Calculated properties

r²SCAN+rVV10 run on Sb4Te2S (R-3m) finished: average surface energy γ_avg of the Wulff particle = 0.32 J/m2, percentage of total facet area from the dominant form in the equilibrium morphology = 53 %, ECS flatness = 2.5, elongation of the equilibrium crystal shape = 1, Wulff shape sphericity Ψ = 0.78, formation energy of a 5 nm nanoparticle = -0.029 eV/atom
DFT-r2SCAN run on ZrO2 (P21/m) finished: average surface energy γ_avg of the Wulff particle = 1.14 J/m2, percentage of total facet area from the dominant form in the equilibrium morphology = 33 %, ECS flatness = 1.15, elongation of the equilibrium crystal shape = 1.19, Wulff shape sphericity Ψ = 0.89, formation energy of a 5 nm nanoparticle = -3.609 eV/atom [experiment: ZrO2 (amorphous): mean surface energy = 0.5 J/m² (surface in air, drop solution calorimetry)]
DFT-r2SCAN run on BaTiP2 (R-3m) finished: average surface energy γ_avg of the Wulff particle = 0.39 J/m2, percentage of total facet area from the dominant form in the equilibrium morphology = 63 %, ECS flatness = 1, elongation of the equilibrium crystal shape = 1.37, Wulff shape sphericity Ψ = 0.88, formation energy of a 5 nm nanoparticle = -1.019 eV/atom
DFT-r2SCAN run on Rb2Zr3Te6 (C2/m) finished: average surface energy γ_avg of the Wulff particle = 0.22 J/m2, percentage of total facet area from the dominant form in the equilibrium morphology = 57 %, ECS flatness = 1.01, elongation of the equilibrium crystal shape = 1.05, Wulff shape sphericity Ψ = 0.85, formation energy of a 5 nm nanoparticle = -1.109 eV/atom
DFT-r2SCAN run on molybdenum diphosphide (MoP2) (Cmc21), face: (0 1 0) finished: average surface energy γ_avg of the Wulff particle = 1.60 J/m2, percentage of total facet area from the dominant form in the equilibrium morphology = 38 %, ECS flatness = 1.15, elongation of the equilibrium crystal shape = 1.01, Wulff shape sphericity Ψ = 0.92, formation energy of a 5 nm nanoparticle = -0.366 eV/atom
DFT-r2SCAN run on NaMn5Ir4As (P4/nmm) finished: average surface energy γ_avg of the Wulff particle = 0.60 J/m2, percentage of total facet area from the dominant form in the equilibrium morphology = 80 %, ECS flatness = 7.33, elongation of the equilibrium crystal shape = 1, Wulff shape sphericity Ψ = 0.51, formation energy of a 5 nm nanoparticle = -0.372 eV/atom